{"compound": "defect chalcopyrite cadmium gallium selenide", "method": "r²SCAN+rVV10", "magnetic moment per formula unit [μB]": 0.00}
{"compound": "Cs2AgH2I2F3", "space_group": "C2", "method": "r²SCAN+rVV10", "magnetic moment per formula unit [μB]": 0.00}